- CdZn3O4 [Pmn21], N on O's site, site 2a at 0 0.16 0.58: r2SCAN with HSE06 band edges zero-phonon line (ZPL) for hole capture at q = -1 1.45 eV, relaxation energy E$_{rel}$ (hole capture, initial charge -1) 0.39 eV, mean phonon energy of the q → q + 1 hole-capture transition with q = -1 41 meV, HR factor S, lower limit (h⁺ capture, charge state -1) 9.4, classical hole capture barrier from the configuration coordinate diagram (initial charge -1) 0.73 eV, emission peak energy for radiative hole capture in charge state -1 1.06 eV
- Mg2(BO3)F [Pnma], B vacancy: r2SCAN with HSE06 band edges zero-phonon line for electron capture in charge state -1 3.30 eV
- tetragonal barium praseodymium scandium oxide BaPr$_2$Sc$_2$O$_7$ [P4$_2$/mnm, tetragonal], nitrogen dopant on an oxygen site (N$_{O}$), site 8j at 0.31 0.31 0.29: r2SCAN with HSE06 band edges (remark: further charges may be stable) zero-phonon line for electron capture in charge state 0 3.02 eV
- γ-YDS, aluminum dopant on a silicon site (Al$_{Si}$): r2SCAN with HSE06 band edges (remark: further charges may be stable) zero-phonon line for electron capture in charge state 0 5.56 eV, relaxation energy for electron capture in charge state 0 1.08 eV, average phonon energy for electron capture in charge state 0 62 meV, lower limit of the Huang-Rhys parameter for electron capture at q = 0 17.5, classical electron capture barrier for charge state 0 4.66 eV, luminescence peak if a centre of charge 0 captures an electron radiatively 4.48 eV
- tetragonal Ba$_2$HfSe$_2$S$_2$ [I4/mmm, tetragonal], chromium dopant on a hafnium site (Cr$_{Hf}$): r2SCAN+rVV10 with HSE06 band edges (remark: further charges may be stable) zero-phonon line for electron capture in charge state 0 1.06 eV, relaxation energy for electron capture in charge state 0 0.25 eV, average phonon energy for electron capture in charge state 0 24 meV, lower limit of the Huang-Rhys parameter for electron capture at q = 0 10.5, classical electron capture barrier for charge state 0 0.64 eV, luminescence peak if a centre of charge 0 captures an electron radiatively 0.81 eV
- monoclinic rubidium sodium rhenium oxide Rb$_2$Na$_3$ReO$_6$ [C2/m, monoclinic], sodium-on-rubidium antisite defect (Na$_{Rb}$): r2SCAN with HSE06 band edges zero-phonon line for electron capture in charge state +1 2.31 eV, relaxation energy for electron capture in charge state +1 1.45 eV, average phonon energy for electron capture in charge state +1 51 meV, lower limit of the Huang-Rhys parameter for electron capture at q = +1 28.4, classical electron capture barrier for charge state +1 0.13 eV, luminescence peak if a centre of charge +1 captures an electron radiatively 0.86 eV
- LaMg2NbN4 [Pmn21], Nb vacancy: r2SCAN with HSE06 band edges (remark: further charges may be stable) zero-phonon line for electron capture in charge state +3 1.92 eV, relaxation energy for electron capture in charge state +3 0.91 eV, luminescence peak if a centre of charge +3 captures an electron radiatively 1.02 eV, free-to-bound emission linewidth at room temperature (electron capture in charge state +3) 0.54 eV
- monoclinic Li$_4$InAsO$_6$ [C2, monoclinic], indium-on-arsenic antisite defect (In$_{As}$): r2SCAN with HSE06 band edges zero-phonon line for electron capture in charge state -1 3.29 eV, relaxation energy for electron capture in charge state -1 1.32 eV, average phonon energy for electron capture in charge state -1 60 meV, lower limit of the Huang-Rhys parameter for electron capture at q = -1 22.1, classical electron capture barrier for charge state -1 0.74 eV, luminescence peak if a centre of charge -1 captures an electron radiatively 1.97 eV